DFT (r2SCAN) gives orthorhombic Pd2Pt5Sb (space group Pbam, orthorhombic) an energy above hull of 39 meV/atom, a cohesive energy of 5.04 eV/atom, a states at Fermi level of 0.78 per eV per atom, an unenhanced Sommerfeld coefficient of 14.64 mJ/(mol K²), a density of 17.27 g/cm³ and a formation energy with spin-orbit coupling of -0.131 eV/atom.
r2SCAN+rVV10 gives trigonal GdYMn2Cl2 (space group P3m1, trigonal) an energy above hull of 66 meV/atom, a cohesive energy of 4.24 eV/atom, a states at Fermi level of 0.27 per eV per atom, an unenhanced Sommerfeld coefficient of 3.84 mJ/(mol K²) and a density of 5.03 g/cm³.
DFT (r2SCAN) gives hexagonal Sc2Co3Zn (space group P6_3/mmc, hexagonal) an energy above hull of 0.0 meV/atom, a cohesive energy of 4.26 eV/atom, a states at Fermi level of 0.55 per eV per atom, an unenhanced Sommerfeld coefficient of 7.74 mJ/(mol K²) and a density of 6.38 g/cm³.
DFT (r2SCAN) predicts that tetragonal PaNp4S10 (space group I4/m, tetragonal) has an energy above hull of 10 meV/atom, a cohesive energy of 5.47 eV/atom, a states at Fermi level of 0.36 per eV per atom, an unenhanced Sommerfeld coefficient of 12.8 mJ/(mol K²), a density of 7.22 g/cm³ and a formation energy with spin-orbit coupling of -1.893 eV/atom.
DFT (r2SCAN) predicts that tetragonal Cu3NiSe4 (space group I-42m, tetragonal) has an energy above hull of 47 meV/atom, a cohesive energy of 3.52 eV/atom, a states at Fermi level of 0.71 per eV per atom, an unenhanced Sommerfeld coefficient of 13.44 mJ/(mol K²) and a density of 5.89 g/cm³.
DFT (r2SCAN) gives LaMg5Ru2 (space group P42/ncm) an energy above hull of 24 meV/atom, a cohesive energy of 3.27 eV/atom, a states at Fermi level of 0.42 per eV per atom, an unenhanced Sommerfeld coefficient of 8.00 mJ/(mol K²) and a density of 4.55 g/cm³.
DFT (r2SCAN) gives orthorhombic MgAgAl (space group Amm2, orthorhombic) an energy above hull of 23 meV/atom, a cohesive energy of 2.85 eV/atom, a states at Fermi level of 0.25 per eV per atom, an unenhanced Sommerfeld coefficient of 1.80 mJ/(mol K²) and a density of 4.85 g/cm³.
DFT (r2SCAN) gives CaPd6Zn5 (space group Cmmm) an energy above hull of 60 meV/atom, a cohesive energy of 3.41 eV/atom, a states at Fermi level of 0.23 per eV per atom, an unenhanced Sommerfeld coefficient of 6.6 mJ/(mol K²) and a density of 9.30 g/cm³.
r2SCAN+rVV10 gives Ca3PdSb3 (space group C2/m) an energy above hull of 66 meV/atom, a cohesive energy of 3.77 eV/atom, a states at Fermi level of 0.38 per eV per atom, an unenhanced Sommerfeld coefficient of 6.30 mJ/(mol K²), a density of 5.29 g/cm³ and a formation energy with spin-orbit coupling of -0.990 eV/atom.
DFT (r2SCAN) predicts that tetragonal LaVNiP2 (space group I-4m2, tetragonal) has an energy above hull of 103 meV/atom, a cohesive energy of 5.13 eV/atom, a states at Fermi level of 0.31 per eV per atom, an unenhanced Sommerfeld coefficient of 3.65 mJ/(mol K²) and a density of 5.93 g/cm³.
DFT (r2SCAN) predicts that ZrPd12Bi3 (space group P4/mmm) has an energy above hull of 25 meV/atom, a cohesive energy of 4.23 eV/atom, a states at Fermi level of 0.71 per eV per atom, an unenhanced Sommerfeld coefficient of 26.7 mJ/(mol K²), a density of 12.22 g/cm³ and a formation energy with spin-orbit coupling of -0.333 eV/atom.
DFT (r2SCAN) predicts that SrCu2P4 (space group Fddd) has an energy above hull of 0.0 meV/atom, a cohesive energy of 3.85 eV/atom, a states at Fermi level of 0.12 per eV per atom, an unenhanced Sommerfeld coefficient of 2.03 mJ/(mol K²) and a density of 4.44 g/cm³.